Computed values

We ran r2SCAN+rVV10 on SrCe3S6 in P2_1/m and found that its formation energy is -2.31 eV per atom.

We ran hybrid DFT (HSE06) on ordered Ga1.5Al0.5NP in Cm and found that its formation energy is -0.43 eV per atom.

We ran r2SCAN+rVV10 on BaLaF5 in C2/c and found that its formation energy is -4.39 eV per atom.

When SrMg2Ga2N4 in P4/m is calculated with hybrid DFT (HSE06), the formation energy is -0.69 eV per atom.

When CuMnGaS4 in P4_122 is calculated with DFT (r2SCAN), the formation energy is -0.71 eV per atom.

We ran DFT (r2SCAN) on YAg2Au4Al in R-3m and found that its formation energy is -0.41 eV per atom.

We ran r2SCAN+U on CaCuO2 in C2 and found that its formation energy is -1.88 eV per atom.

When AlGeSe3 in P-31m is calculated with r2SCAN+rVV10, the formation energy is -0.62 eV per atom.

We ran DFT-PBEsol on RbAlSe2 in I4/mcm and found that its formation energy is -1.09 eV per atom.

When Ba2RuRhPb2 in P-4m2 is calculated with DFT (r2SCAN), the formation energy is -0.33 eV per atom.

We ran DFT (r2SCAN) on Tb4PtZn3 in P4/mmm and found that its formation energy is -0.64 eV per atom.

We ran DFT (r2SCAN) on MgIr3 in Imm2 and found that its formation energy is -0.28 eV per atom.

When C8H4FN3O3 in P-1 is calculated with r2SCAN+rVV10, the formation energy is -0.26 eV per atom.

When YInTiO5 in C2/m is calculated with DFT (r2SCAN), the formation energy is -3.07 eV per atom.

When Cs3Ge2Br4Cl3 in Imm2 is calculated with r2SCAN+rVV10, the formation energy is -1.51 eV per atom.

When VPt6Zn in P4/mmm is calculated with DFT (r2SCAN), the formation energy is -0.49 eV per atom.

When 6H-Ba3ZnSb2O9 is calculated with r2SCAN0, the formation energy is -2.34 eV per atom.

We ran r2SCAN+rVV10 on C10H17ON in P1 and found that its formation energy is -0.19 eV per atom.

When K2BaCu2O3 in Amm2 is calculated with r2SCAN+U, the formation energy is -1.56 eV per atom.

When ordered Ga0.75Al0.25P0.75As0.25 in Pmm2 is calculated with DFT (r2SCAN), the formation energy is -0.55 eV per atom.

We ran r2SCAN+U on TiNb2O6 in C2 and found that its formation energy is -2.99 eV per atom.

When HfZn2Al in P4/mmm is calculated with DFT-PBEsol, the formation energy is -0.34 eV per atom.

We ran DFT (r2SCAN) on EuEr2S4 in Pnma and found that its formation energy is -2.46 eV per atom.

When PtAu2In in I-4m2 is calculated with DFT-PBEsol, the formation energy is -0.20 eV per atom.

When trirutile ZnSb2O6 is calculated with DFT-PBEsol, the formation energy is -1.47 eV per atom.

We ran BEEF-vdW on TiTa2NiSi4 in Pmm2 (remark: doubtful: it includes the strain energy of another functional's geometry) and found that its formation energy is -0.28 eV per atom.

We ran DFT (r2SCAN) on CaZrWN4 in P-1 and found that its formation energy is -1.27 eV per atom.

When Tl2Se5 in C2/m is calculated with OFR2 (remark: doubtful: it includes the strain energy of another functional's geometry), the formation energy is -0.18 eV per atom.

When ordered AgAlTe1.5S0.5 in C2 is calculated with r2SCAN+rVV10, the formation energy is -0.50 eV per atom.

When ordered Mg0.5Zn0.5Se in P3m1 is calculated with DFT-PBEsol, the formation energy is -0.92 eV per atom.

We ran DFT (r2SCAN) on Ta5Ru4Rh in P4/mmm and found that its formation energy is -0.37 eV per atom.

We ran r2SCAN+rVV10 on Na5Tm4Si4O16F in I-4 and found that its formation energy is -3.28 eV per atom.